First-principles data

## LaGa3Al (I4mm)
GGA-PBEsol results
volume of the conventional unit cell: 202.0 Å³
number of formula units Z: 2

## CdHg2SeTe2 (#44)
MACE-MPA-0 (machine-learned potential) results
volume of the conventional unit cell (12 atoms): 418.1 Å³